formula & space group & functional & result \\
\hline
cubic KTaO3 & - & vdW-DF-C09 & unit-cell volume 63.36 Å³; number of atoms in the cell 5 \\
W2SeTe3 & P21/m & vdW-DF2 & unit cell volume 344.9 Å³; number of formula units Z 2; volume per atom 28.74 Å³ \\
1T-NbTe2 & P-3m1 & r2SCAN+rVV10 & volume of the conventional unit cell 81.36 Å³; number of atoms in the cell 3; volume per atom 27.12 Å³ \\
BiPaO4 & R-3m & r2SCAN+rVV10 & conventional cell volume (hexagonal axes, 18 atoms) 246.6 Å³ \\
hexagonal AgInSn & P63mc & r2SCAN+rVV10 & unit cell volume (Z = 2) 143.7 Å³; volume per atom 23.96 Å³ \\
cubic NaSrAg4 & F-43m & DFT-r2SCAN & unit-cell volume (24 atoms) 536.6 Å³; volume per atom 22.36 Å³ \\
Ag2PbP2O7 & P-1 & DFT-HSE06 & unit cell volume 353.5 Å³; number of formula units Z 2 \\
orthorhombic Nb3V3S8 & Pmm2 & r2SCAN+rVV10 & volume of the unit cell (14 atoms) 234.1 Å³; volume per atom 16.72 Å³ \\
SnSiGe2 & C2/m & DFT-PBE & cell volume (16 atoms) 412.0 Å³ \\
rhombohedral Hf2Co3Ga & R-3m & DFT-PBEsol & volume of the unit cell (hexagonal axes) 247.6 Å³; number of formula units Z 3 \\
Na2TaSbO6 & P21/c & SevenNet-0 (machine-learned potential) & cell volume 238.7 Å³; number of formula units Z 2 \\
rhombohedral In4Ga3N2As5 & R3m & DFT-r2SCAN & conventional cell volume (hexagonal axes) 937.1 Å³; number of formula units Z 3 \\